First-principles data

* inverse spinel NiGa₂O₄ in #74: r2SCAN+U molar heat capacity at constant volume at 50 K 11.2 J/(mol K), molar heat capacity at constant volume at 100 K 43.4 J/(mol K), molar heat capacity at constant volume at 200 K 99.4 J/(mol K), molar heat capacity at constant volume at 298 K 130.2 J/(mol K), molar heat capacity at constant volume at 600 K 161.0 J/(mol K), molar heat capacity at constant volume at 1000 K 169.4 J/(mol K)
* CrB-type NbB in #63: DFT (r2SCAN) molar heat capacity at constant volume at 50 K 2.2 J/(mol K), molar heat capacity at constant volume at 100 K 11.6 J/(mol K), molar heat capacity at constant volume at 200 K 27.4 J/(mol K), molar heat capacity at constant volume at 298 K 36.4 J/(mol K), molar heat capacity at constant volume at 600 K 45.8 J/(mol K), molar heat capacity at constant volume at 1000 K 48.4 J/(mol K)
* K₂Ag₄S₃ in #12: DFT (r2SCAN) molar heat capacity at constant volume at 50 K 107.1 J/(mol K), molar heat capacity at constant volume at 100 K 170.1 J/(mol K), molar heat capacity at constant volume at 200 K 207.0 J/(mol K), molar heat capacity at constant volume at 298 K 216.0 J/(mol K), molar heat capacity at constant volume at 600 K 222.3 J/(mol K), molar heat capacity at constant volume at 1000 K 224.1 J/(mol K)
* Fe₃(PO₄)₂(OH)₂ in #14: r2SCAN+U molar heat capacity at constant volume at 50 K 34 J/(mol K), molar heat capacity at constant volume at 100 K 102 J/(mol K), molar heat capacity at constant volume at 200 K 204 J/(mol K), molar heat capacity at constant volume at 298 K 267 J/(mol K), molar heat capacity at constant volume at 600 K 354 J/(mol K), molar heat capacity at constant volume at 1000 K 388 J/(mol K)
* ZrTe₄ in #124: r2SCAN+rVV10 molar heat capacity at constant volume at 50 K 58.5 J/(mol K), molar heat capacity at constant volume at 100 K 98.0 J/(mol K), molar heat capacity at constant volume at 200 K 117.0 J/(mol K), molar heat capacity at constant volume at 298 K 121.0 J/(mol K), molar heat capacity at constant volume at 600 K 124.0 J/(mol K), molar heat capacity at constant volume at 1000 K 124.5 J/(mol K)
* EuHCl in #129: DFT (r2SCAN) molar heat capacity at constant volume at 50 K 21.0 J/(mol K), molar heat capacity at constant volume at 100 K 38.1 J/(mol K), molar heat capacity at constant volume at 200 K 48.0 J/(mol K), molar heat capacity at constant volume at 298 K 54.6 J/(mol K), molar heat capacity at constant volume at 600 K 66.9 J/(mol K), molar heat capacity at constant volume at 1000 K 71.4 J/(mol K)
* ordered SrSe₀.₅S₀.₅ in #166: r2SCAN+rVV10 molar heat capacity at constant volume at 50 K 17.4 J/(mol K), molar heat capacity at constant volume at 100 K 35.4 J/(mol K), molar heat capacity at constant volume at 200 K 45.4 J/(mol K), molar heat capacity at constant volume at 298 K 47.8 J/(mol K), molar heat capacity at constant volume at 600 K 49.4 J/(mol K), molar heat capacity at constant volume at 1000 K 49.6 J/(mol K)
* NiCr₃S₆ in #148: DFT (r2SCAN) molar heat capacity at constant volume at 50 K 38 J/(mol K), molar heat capacity at constant volume at 100 K 114 J/(mol K), molar heat capacity at constant volume at 200 K 196 J/(mol K), molar heat capacity at constant volume at 298 K 223 J/(mol K), molar heat capacity at constant volume at 600 K 242 J/(mol K), molar heat capacity at constant volume at 1000 K 247 J/(mol K)
* pyrochlore Mn₂In₂O₇: r2SCAN+U molar heat capacity at constant volume at 50 K 29 J/(mol K), molar heat capacity at constant volume at 100 K 77 J/(mol K), molar heat capacity at constant volume at 200 K 157 J/(mol K), molar heat capacity at constant volume at 298 K 205 J/(mol K), molar heat capacity at constant volume at 600 K 253 J/(mol K), molar heat capacity at constant volume at 1000 K 266 J/(mol K)
* CsUO₃F in #11: DFT (r2SCAN) molar heat capacity at constant volume at 50 K 42.0 J/(mol K), molar heat capacity at constant volume at 100 K 76.2 J/(mol K), molar heat capacity at constant volume at 200 K 109.8 J/(mol K), molar heat capacity at constant volume at 298 K 125.4 J/(mol K), molar heat capacity at constant volume at 600 K 141.6 J/(mol K), molar heat capacity at constant volume at 1000 K 146.4 J/(mol K)
* LiNb₃O₈ in #15: DFT (r2SCAN) molar heat capacity at constant volume at 50 K 25 J/(mol K), molar heat capacity at constant volume at 100 K 85 J/(mol K), molar heat capacity at constant volume at 200 K 176 J/(mol K), molar heat capacity at constant volume at 298 K 224 J/(mol K), molar heat capacity at constant volume at 600 K 275 J/(mol K), molar heat capacity at constant volume at 1000 K 290 J/(mol K)
* Ca₅CoO₆ in #12: r2SCAN+U molar heat capacity at constant volume at 50 K 26 J/(mol K), molar heat capacity at constant volume at 100 K 102 J/(mol K), molar heat capacity at constant volume at 200 K 208 J/(mol K), molar heat capacity at constant volume at 298 K 251 J/(mol K), molar heat capacity at constant volume at 600 K 286 J/(mol K), molar heat capacity at constant volume at 1000 K 294 J/(mol K)
* Pb₂NdAl₃O₈ in #224: DFT (r2SCAN) molar heat capacity at constant volume at 50 K 64 J/(mol K), molar heat capacity at constant volume at 100 K 127 J/(mol K), molar heat capacity at constant volume at 200 K 214 J/(mol K), molar heat capacity at constant volume at 298 K 262 J/(mol K), molar heat capacity at constant volume at 600 K 318 J/(mol K), molar heat capacity at constant volume at 1000 K 337 J/(mol K)
* Ca₂B₂O₅ in #14: DFT (r2SCAN) molar heat capacity at constant volume at 50 K 17.1 J/(mol K), molar heat capacity at constant volume at 100 K 59.4 J/(mol K), molar heat capacity at constant volume at 200 K 113.4 J/(mol K), molar heat capacity at constant volume at 298 K 144.0 J/(mol K), molar heat capacity at constant volume at 600 K 189.9 J/(mol K), molar heat capacity at constant volume at 1000 K 209.7 J/(mol K); vs lab value: heat capacity = 147.1 J/(mol K) (298 K)
* CaLa2PtO6 in P21/c: DFT (r2SCAN) molar heat capacity at constant volume at 50 K 39 J/(mol K), molar heat capacity at constant volume at 100 K 94 J/(mol K), molar heat capacity at constant volume at 200 K 167 J/(mol K), molar heat capacity at constant volume at 298 K 202 J/(mol K), molar heat capacity at constant volume at 600 K 235 J/(mol K), molar heat capacity at constant volume at 1000 K 244 J/(mol K)
* Sr₂CoReO₆ in #148: r2SCAN+U molar heat capacity at constant volume at 50 K 45 J/(mol K), molar heat capacity at constant volume at 100 K 104 J/(mol K), molar heat capacity at constant volume at 200 K 173 J/(mol K), molar heat capacity at constant volume at 298 K 205 J/(mol K), molar heat capacity at constant volume at 600 K 236 J/(mol K), molar heat capacity at constant volume at 1000 K 244 J/(mol K)
* YHSe in #187: DFT (r2SCAN) molar heat capacity at constant volume at 50 K 12.6 J/(mol K), molar heat capacity at constant volume at 100 K 33.0 J/(mol K), molar heat capacity at constant volume at 200 K 45.9 J/(mol K), molar heat capacity at constant volume at 298 K 52.5 J/(mol K), molar heat capacity at constant volume at 600 K 65.1 J/(mol K), molar heat capacity at constant volume at 1000 K 70.5 J/(mol K)
* NiFeTa4O12 in Cmmm: r2SCAN+U molar heat capacity at constant volume at 50 K 54 J/(mol K), molar heat capacity at constant volume at 100 K 140 J/(mol K), molar heat capacity at constant volume at 200 K 270 J/(mol K), molar heat capacity at constant volume at 298 K 340 J/(mol K), molar heat capacity at constant volume at 600 K 414 J/(mol K), molar heat capacity at constant volume at 1000 K 436 J/(mol K)
* ZnBeSe₂ in #156: DFT (r2SCAN) molar heat capacity at constant volume at 50 K 23.6 J/(mol K), molar heat capacity at constant volume at 100 K 51.2 J/(mol K), molar heat capacity at constant volume at 200 K 78.0 J/(mol K), molar heat capacity at constant volume at 298 K 88.4 J/(mol K), molar heat capacity at constant volume at 600 K 96.4 J/(mol K), molar heat capacity at constant volume at 1000 K 98.4 J/(mol K)
* TmOI in #129: r2SCAN+rVV10 molar heat capacity at constant volume at 50 K 26.4 J/(mol K), molar heat capacity at constant volume at 100 K 42.9 J/(mol K), molar heat capacity at constant volume at 200 K 57.9 J/(mol K), molar heat capacity at constant volume at 298 K 65.4 J/(mol K), molar heat capacity at constant volume at 600 K 72.0 J/(mol K), molar heat capacity at constant volume at 1000 K 73.8 J/(mol K)
* Sr₃AgSbO₆ in #167: DFT (r2SCAN) molar heat capacity at constant volume at 50 K 55 J/(mol K), molar heat capacity at constant volume at 100 K 122 J/(mol K), molar heat capacity at constant volume at 200 K 197 J/(mol K), molar heat capacity at constant volume at 298 K 230 J/(mol K), molar heat capacity at constant volume at 600 K 262 J/(mol K), molar heat capacity at constant volume at 1000 K 270 J/(mol K)
* GeV₂O₆ in #2: r2SCAN+U molar heat capacity at constant volume at 50 K 11.7 J/(mol K), molar heat capacity at constant volume at 100 K 46.8 J/(mol K), molar heat capacity at constant volume at 200 K 117.0 J/(mol K), molar heat capacity at constant volume at 298 K 159.3 J/(mol K), molar heat capacity at constant volume at 600 K 203.4 J/(mol K), molar heat capacity at constant volume at 1000 K 216.9 J/(mol K)
* YPdAs in #62: DFT (r2SCAN) molar heat capacity at constant volume at 50 K 27.3 J/(mol K), molar heat capacity at constant volume at 100 K 53.7 J/(mol K), molar heat capacity at constant volume at 200 K 68.4 J/(mol K), molar heat capacity at constant volume at 298 K 71.7 J/(mol K), molar heat capacity at constant volume at 600 K 74.1 J/(mol K), molar heat capacity at constant volume at 1000 K 74.4 J/(mol K)
* stillwellite-type BaBAsO₅: DFT (r2SCAN) molar heat capacity at constant volume at 50 K 29.6 J/(mol K), molar heat capacity at constant volume at 100 K 62.4 J/(mol K), molar heat capacity at constant volume at 200 K 104.8 J/(mol K), molar heat capacity at constant volume at 298 K 133.6 J/(mol K), molar heat capacity at constant volume at 600 K 174.4 J/(mol K), molar heat capacity at constant volume at 1000 K 189.6 J/(mol K)